Calculated properties

Q: What does r2SCAN give for Er2Os3Ga10 (P4/mbm)?
A: The states at the Fermi level per eV per atom of its element (Er 5d) is 0.15, the states at the Fermi level per eV per atom of its element (Os 5d) is 0.40, the states at the Fermi level per eV per atom of its element (Ga 4s) is 0.018 and the states at the Fermi level per eV per atom of its element (Ga 4p) is 0.11.

Task: estimate the r2SCAN with HSE06 band edges result for the V3Rh/diamond(110) interface (remark: this method failed its lab check).
Answer: electron barrier 4.20 eV and hole barrier 1.10 eV